Calculated properties

- Ni9SnTa2 in P4/mmm, no. 123: DFT (r2SCAN) ΔE_f -0.23 eV atom⁻¹